Formula & Theory & Remark & Result \\
\hline
hexagonal ZnO (10-10) with a monoclinic InTaO4 (010) overlayer & r2SCAN+rVV10 & - & work of separation W_sep 1.93 J/m²; d_min (film–substrate) 1.97 Å; interface dipole potential -0.37 eV \\
Pmmn Cu3Ge(100) on P-4m2 AlInP2(100) [zincblende (110)] & r2SCAN+rVV10 & this method failed a lab check: work of separation & work of separation W_sep 1.24 J/m² \\
face-centered cubic Au (111) with a rhombohedral Bi (0001) overlayer & r2SCAN+rVV10 & - & work of separation W_sep 1.08 J/m²; d_min (film–substrate) 2.79 Å; ΔΦ (Bi relative to Au) -1.29 eV \\
tetragonal Ga2AsP (001) [zincblende (100)] with an orthorhombic ZnSb (100) overlayer & r2SCAN+rVV10 & - & work of separation W_sep 0.83 J/m²; d_min (film–substrate) 2.37 Å; interface dipole potential 0.41 eV \\
orthorhombic Si2CN4 (100) with a hexagonal Ti (10-10) overlayer & r2SCAN+rVV10 & this method failed a lab check: work of separation & work of separation W_sep 3.25 J/m² \\
cubic BP (111)B with a hexagonal WSe2 (0001) overlayer & r2SCAN+rVV10 & - & work of separation W_sep 0.46 J/m²; d_min (film–substrate) 3.49 Å; interface dipole potential -0.60 eV \\
hexagonal BaNiO3 (11-20) with a monoclinic MgWO4 (010) overlayer & r2SCAN+rVV10 & - & work of separation W_sep 1.15 J/m²; d_min (film–substrate) 2.10 Å; interface dipole potential 0.747 eV \\
vacancy-ordered double perovskite Cs2ZrCl6 (110) with a ferroelectric orthorhombic HfO2 (110) overlayer & r2SCAN+rVV10 & - & work of separation W_sep 0.43 J/m²; d_min (film–substrate) 2.60 Å; interface dipole potential -0.16 eV \\
scheelite HfGeO4 (001) with a body-centered cubic Ta (100) overlayer & r2SCAN+rVV10 & this method failed a lab check: work of separation & work of separation W_sep 2.28 J/m² \\
tetragonal CuBSe2 (101) with a tetragonal SrCu2O2 (101) overlayer & r2SCAN+rVV10 & - & work of separation W_sep 1.47 J/m²; d_min (film–substrate) 1.32 Å; interface dipole potential -1.87 eV \\
P6/mmm HfB2(10-11) on P2/c ScNbO4(010) & r2SCAN+rVV10 & this method failed a lab check: work of separation & work of separation W_sep 1.46 J/m² \\
cubic antiperovskite Sr3BiN (110) with a cubic Mg2Ge (110) overlayer & r2SCAN+rVV10 & - & work of separation W_sep 0.60 J/m²; d_min (film–substrate) 2.79 Å; interface dipole potential 2.11 eV \\